First-principles data

We ran r2SCAN meta-GGA on Sr2GaSn2 (space group C2/m) and found that its energy above the convex hull is 68 meV atom⁻¹, its cohesive energy is 3.22 eV/atom, its density of states at the Fermi level is 0.24 per eV per atom, its band value of the electronic specific heat coefficient is 2.85 mJ/(mol K²), its mass density is 5.28 g/cm3 and its E_form (SOC) is -0.633 eV/atom.

We ran r2SCAN meta-GGA on orthorhombic Zr3PdPt2Ga2Al (space group Amm2) and found that its energy above the convex hull is 8 meV atom⁻¹, its cohesive energy is 5.65 eV/atom, its density of states at the Fermi level is 0.23 per eV per atom, its band value of the electronic specific heat coefficient is 4.95 mJ/(mol K²), its mass density is 9.83 g/cm3 and its E_form (SOC) is -1.003 eV/atom.

When cubic Ti6Al2O (space group Fm-3m) is calculated with DFT (PBEsol), the min. optical phonon freq. at Γ (imag. as negative) is 170.9 1/cm, the coefficient of linear expansion at 300 K averaged over the three principal axes is 7.575 ×10⁻⁶ K⁻¹, the Gruneisen gamma at 300 K is 1.338, the Cp(300 K) is 195.48 J/(mol K) and the entropy at 298.15 K is 200.52 J/(mol K).

We ran r2SCAN meta-GGA on Ti2MoB6 (space group P6/mmm) and found that its energy above the convex hull is 32 meV atom⁻¹, its cohesive energy is 6.65 eV/atom, its density of states at the Fermi level is 0.30 per eV per atom, its band value of the electronic specific heat coefficient is 6.48 mJ/(mol K²) and its mass density is 5.55 g/cm3.

We ran r2SCAN+U on orthorhombic CaV4O10 (space group Pmm2) and found that its heat capacity at constant volume (50 K) is 38 J/(mol K), its heat capacity at constant volume (100 K) is 106 J/(mol K), its heat capacity at constant volume (200 K) is 213 J/(mol K), its heat capacity at constant volume (298 K) is 270 J/(mol K), its heat capacity at constant volume (600 K) is 338 J/(mol K) and its heat capacity at constant volume (1000 K) is 360 J/(mol K).

We ran r2SCAN meta-GGA on monoclinic ScZr2 (space group C2/m) and found that its energy above the convex hull is 18 meV atom⁻¹, its cohesive energy is 5.13 eV/atom, its density of states at the Fermi level is 0.99 per eV per atom, its band value of the electronic specific heat coefficient is 6.99 mJ/(mol K²) and its mass density is 5.31 g/cm3.

When monoclinic Ta2W2Mo (space group C2/m) is calculated with PBEsol+DMFT, the γ is 5.530 mJ/(mol K²).

We ran r2SCAN meta-GGA on TaWZn4 (space group F-43m) and found that its energy above the convex hull is 14 meV atom⁻¹, its cohesive energy is 3.70 eV/atom, its density of states at the Fermi level is 0.33 per eV per atom, its band value of the electronic specific heat coefficient is 4.62 mJ/(mol K²), its mass density is 12.36 g/cm3 and its E_form (SOC) is -0.064 eV/atom.